[PBEsol+DMFT] V4InC2Sb [P-6m2]: electronic specific-heat coefficient γ = 18.136 mJ/(mol K²)
[PBEsol+DMFT] 2H-vanadium ditelluride (VTe2): electronic specific-heat coefficient γ = 21.075 mJ/(mol K²)